Computed values

r2SCAN+U gives cerium oxychloride (CeOCl) (space group P4/nmm) a vibrational entropy at 50 K of 7.5 J/(mol K), a vibrational entropy at 100 K of 27.0 J/(mol K), a vibrational entropy at 200 K of 61.5 J/(mol K), a vibrational entropy at 298 K of 86.7 J/(mol K), a vibrational entropy at 600 K of 135.6 J/(mol K) and a vibrational entropy at 1000 K of 173.1 J/(mol K).
DFT-r2SCAN gives BaC2 (space group C2/c) a vibrational entropy at 50 K of 14.4 J/(mol K), a vibrational entropy at 100 K of 37.5 J/(mol K), a vibrational entropy at 200 K of 73.8 J/(mol K), a vibrational entropy at 298 K of 98.4 J/(mol K), a vibrational entropy at 600 K of 144.0 J/(mol K) and a vibrational entropy at 1000 K of 179.1 J/(mol K). When BaC2 (tetragonal, I4/mmm) is measured, the standard entropy is 88.7 J/(mol K) (298 K).
DFT-r2SCAN predicts that C15 lanthanum dialuminide (LaAl2) has a vibrational entropy at 50 K of 8.7 J/(mol K), a vibrational entropy at 100 K of 30.3 J/(mol K), a vibrational entropy at 200 K of 69.3 J/(mol K), a vibrational entropy at 298 K of 96.3 J/(mol K), a vibrational entropy at 600 K of 146.7 J/(mol K) and a vibrational entropy at 1000 K of 184.5 J/(mol K). As measured, it has a standard entropy of 23.6 cal/(mol K) (298 K).
DFT-r2SCAN predicts that K2SrP2O6 (space group C2/m) has a vibrational entropy at 50 K of 24 J/(mol K), a vibrational entropy at 100 K of 85 J/(mol K), a vibrational entropy at 200 K of 185 J/(mol K), a vibrational entropy at 298 K of 260 J/(mol K), a vibrational entropy at 600 K of 418 J/(mol K) and a vibrational entropy at 1000 K of 548 J/(mol K).
DFT-r2SCAN gives Sb2(PO4)3 (space group R-3) a vibrational entropy at 50 K of 26 J/(mol K), a vibrational entropy at 100 K of 80 J/(mol K), a vibrational entropy at 200 K of 194 J/(mol K), a vibrational entropy at 298 K of 292 J/(mol K), a vibrational entropy at 600 K of 518 J/(mol K) and a vibrational entropy at 1000 K of 716 J/(mol K).
r2SCAN+rVV10 gives MgZnSnSe4 (space group I-4) a vibrational entropy at 50 K of 39.2 J/(mol K), a vibrational entropy at 100 K of 99.4 J/(mol K), a vibrational entropy at 200 K of 194.6 J/(mol K), a vibrational entropy at 298 K of 258.3 J/(mol K), a vibrational entropy at 600 K of 376.6 J/(mol K) and a vibrational entropy at 1000 K of 464.8 J/(mol K).
DFT-r2SCAN predicts that Cu2MgIn2S5 (space group Cm) has a vibrational entropy at 50 K of 42 J/(mol K), a vibrational entropy at 100 K of 112 J/(mol K), a vibrational entropy at 200 K of 232 J/(mol K), a vibrational entropy at 298 K of 318 J/(mol K), a vibrational entropy at 600 K of 484 J/(mol K) and a vibrational entropy at 1000 K of 609 J/(mol K).
DFT-r2SCAN gives AgTeF6 (space group Fm-3m) a vibrational entropy at 50 K of 48.8 J/(mol K), a vibrational entropy at 100 K of 114.4 J/(mol K), a vibrational entropy at 200 K of 214.4 J/(mol K), a vibrational entropy at 298 K of 283.2 J/(mol K), a vibrational entropy at 600 K of 415.2 J/(mol K) and a vibrational entropy at 1000 K of 515.2 J/(mol K).
DFT-r2SCAN gives Ag2MgTiS4 (space group I-4) a vibrational entropy at 50 K of 51.2 J/(mol K), a vibrational entropy at 100 K of 112.0 J/(mol K), a vibrational entropy at 200 K of 208.0 J/(mol K), a vibrational entropy at 298 K of 276.8 J/(mol K), a vibrational entropy at 600 K of 408.8 J/(mol K) and a vibrational entropy at 1000 K of 508.8 J/(mol K).
r2SCAN+rVV10 gives rock salt barium selenide (BaSe) (space group Fm-3m) a vibrational entropy at 50 K of 15.2 J/(mol K), a vibrational entropy at 100 K of 39.6 J/(mol K), a vibrational entropy at 200 K of 71.0 J/(mol K), a vibrational entropy at 298 K of 90.4 J/(mol K), a vibrational entropy at 600 K of 124.8 J/(mol K) and a vibrational entropy at 1000 K of 150.2 J/(mol K). Experimentally, it has a standard entropy of 89.6 J/(mol K) (298 K).
DFT-r2SCAN predicts that orthorhombic Sr2ScGaO5 has a vibrational entropy at 50 K of 13.5 J/(mol K), a vibrational entropy at 100 K of 54.0 J/(mol K), a vibrational entropy at 200 K of 135.9 J/(mol K), a vibrational entropy at 298 K of 203.4 J/(mol K), a vibrational entropy at 600 K of 342.0 J/(mol K) and a vibrational entropy at 1000 K of 452.7 J/(mol K).
DFT-r2SCAN gives Zr6Co16Ge7 (space group Fm-3m) a vibrational entropy at 50 K of 41 J/(mol K), a vibrational entropy at 100 K of 209 J/(mol K), a vibrational entropy at 200 K of 560 J/(mol K), a vibrational entropy at 298 K of 815 J/(mol K), a vibrational entropy at 600 K of 1296 J/(mol K) and a vibrational entropy at 1000 K of 1662 J/(mol K).
DFT-r2SCAN predicts that HfTi2N (space group Cmmm) has a vibrational entropy at 50 K of 6.0 J/(mol K), a vibrational entropy at 100 K of 23.2 J/(mol K), a vibrational entropy at 200 K of 60.8 J/(mol K), a vibrational entropy at 298 K of 90.8 J/(mol K), a vibrational entropy at 600 K of 153.6 J/(mol K) and a vibrational entropy at 1000 K of 202.8 J/(mol K).
r2SCAN+rVV10 predicts that CaY2Se4 (space group Imma) has a vibrational entropy at 50 K of 27.3 J/(mol K), a vibrational entropy at 100 K of 90.3 J/(mol K), a vibrational entropy at 200 K of 189.7 J/(mol K), a vibrational entropy at 298 K of 254.8 J/(mol K), a vibrational entropy at 600 K of 373.8 J/(mol K) and a vibrational entropy at 1000 K of 462.7 J/(mol K).
r2SCAN+rVV10 gives CaMg2BiAs (space group P3m1) a vibrational entropy at 50 K of 21.5 J/(mol K), a vibrational entropy at 100 K of 62.5 J/(mol K), a vibrational entropy at 200 K of 129.5 J/(mol K), a vibrational entropy at 298 K of 175.0 J/(mol K), a vibrational entropy at 600 K of 259.5 J/(mol K) and a vibrational entropy at 1000 K of 322.5 J/(mol K).
DFT-r2SCAN gives Cs2Li2SiO4 (space group P-1) a vibrational entropy at 50 K of 31.5 J/(mol K), a vibrational entropy at 100 K of 76.5 J/(mol K), a vibrational entropy at 200 K of 152.1 J/(mol K), a vibrational entropy at 298 K of 213.3 J/(mol K), a vibrational entropy at 600 K of 346.5 J/(mol K) and a vibrational entropy at 1000 K of 454.5 J/(mol K).
DFT-r2SCAN predicts that Pd5Cu5B2 (space group F-43m) has a vibrational entropy at 50 K of 36 J/(mol K), a vibrational entropy at 100 K of 127 J/(mol K), a vibrational entropy at 200 K of 277 J/(mol K), a vibrational entropy at 298 K of 382 J/(mol K), a vibrational entropy at 600 K of 581 J/(mol K) and a vibrational entropy at 1000 K of 731 J/(mol K).
DFT-r2SCAN gives NaAg3S2 (space group Fd-3m) a vibrational entropy at 50 K of 72.0 J/(mol K), a vibrational entropy at 100 K of 134.4 J/(mol K), a vibrational entropy at 200 K of 220.2 J/(mol K), a vibrational entropy at 298 K of 275.4 J/(mol K), a vibrational entropy at 600 K of 378.0 J/(mol K) and a vibrational entropy at 1000 K of 453.6 J/(mol K).
DFT-r2SCAN predicts that BaVO3Cl (space group Pnma) has a vibrational entropy at 50 K of 16.8 J/(mol K), a vibrational entropy at 100 K of 50.4 J/(mol K), a vibrational entropy at 200 K of 108.0 J/(mol K), a vibrational entropy at 298 K of 152.4 J/(mol K), a vibrational entropy at 600 K of 243.0 J/(mol K) and a vibrational entropy at 1000 K of 316.2 J/(mol K).
DFT-r2SCAN gives Ir6Sn5B2 (space group P-62m) a vibrational entropy at 50 K of 49 J/(mol K), a vibrational entropy at 100 K of 159 J/(mol K), a vibrational entropy at 200 K of 325 J/(mol K), a vibrational entropy at 298 K of 438 J/(mol K), a vibrational entropy at 600 K of 653 J/(mol K) and a vibrational entropy at 1000 K of 815 J/(mol K).
DFT-r2SCAN gives molybdenum trioxide (MoO3) (space group P6_3/m) a vibrational entropy at 50 K of 6.4 J/(mol K), a vibrational entropy at 100 K of 21.6 J/(mol K), a vibrational entropy at 200 K of 53.6 J/(mol K), a vibrational entropy at 298 K of 79.6 J/(mol K), a vibrational entropy at 600 K of 136.4 J/(mol K) and a vibrational entropy at 1000 K of 184.0 J/(mol K). When MoO3 (Pnma) is measured, the standard entropy is 18.7 cal/(mol K) (298 K).
r2SCAN+U gives Ba3YFe2O9 (space group P3m1) a vibrational entropy at 50 K of 33 J/(mol K), a vibrational entropy at 100 K of 106 J/(mol K), a vibrational entropy at 200 K of 246 J/(mol K), a vibrational entropy at 298 K of 360 J/(mol K), a vibrational entropy at 600 K of 594 J/(mol K) and a vibrational entropy at 1000 K of 778 J/(mol K).
r2SCAN+rVV10 gives RbInS2 (space group I4/mcm) a vibrational entropy at 50 K of 22.4 J/(mol K), a vibrational entropy at 100 K of 57.2 J/(mol K), a vibrational entropy at 200 K of 110.4 J/(mol K), a vibrational entropy at 298 K of 146.4 J/(mol K), a vibrational entropy at 600 K of 213.6 J/(mol K) and a vibrational entropy at 1000 K of 264.0 J/(mol K).
r2SCAN+rVV10 gives GeSe (space group R-3m) a vibrational entropy at 50 K of 10.2 J/(mol K), a vibrational entropy at 100 K of 29.0 J/(mol K), a vibrational entropy at 200 K of 57.8 J/(mol K), a vibrational entropy at 298 K of 76.4 J/(mol K), a vibrational entropy at 600 K of 110.4 J/(mol K) and a vibrational entropy at 1000 K of 135.8 J/(mol K). In experiments on GeSe (Pnma), the standard entropy is 78.2 J/(mol K) (298 K).